Calculated properties

the study of adsorption in HSE06 (starting from r2SCAN's structures) predicts that the (101) surface of ZrNiGe (space group Pnma) has a HSE06 ΔE_ads(H) of -1.18 eV, a ΔE_ads(OH) at the HSE06 level of -2.198 eV and a HSE06 adsorption energy difference E_ads(H) − E_ads(OH) of 1.02 eV.

the study of adsorption in HSE06 (starting from r2SCAN's structures) gives the (01-12) Hf8BC3N4 surface (space group R-3m, no. 166) a HSE06 ΔE_ads(H) of -0.50 eV, a HSE06 ΔE_ads(N) of -0.67 eV and a HSE06 adsorption energy difference ΔE_H* − ΔE_N* of 0.17 eV.